First-principles data

Y<sub>4</sub>B<sub>5</sub>F<sub>4</sub> in Amm2, #38
functional: r²SCAN
unit cell volume: 350.0 Å³
number of atoms in the cell: 26
volume per atom: 13.46 Å³

CoMnWO<sub>6</sub> in P-31c, #163
functional: r2SCAN+U
unit cell volume (18 atoms): 189.5 Å³

Ag<sub>2</sub>CuAsO<sub>4</sub> in P1, #1
functional: r²SCAN
unit cell volume: 107.8 Å³
number of atoms in the cell: 8

Rb<sub>3</sub>Pd<sub>2</sub>CuTe<sub>2</sub> in C2/m, #12
functional: r²SCAN
unit cell volume: 481.6 Å³
number of formula units Z: 2

Ir<sub>2</sub>FeGa in Fm-3m, #225
functional: GGA-PBE
unit cell volume: 223.2 Å³
number of formula units Z: 4

PtCu<sub>2</sub>P<sub>2</sub> in P2<sub>1</sub>/c, #14
functional: r2SCAN+rVV10
unit cell volume (10 atoms): 145.7 Å³

BaPdGe<sub>3</sub> in Fmm2, #42
functional: BLYP
unit cell volume: 483.9 Å³
number of formula units Z: 4

pyrite-type SiP2 in Pa-3
functional: BEEF-vdW
unit cell volume: 188.9 Å³
number of atoms in the cell: 12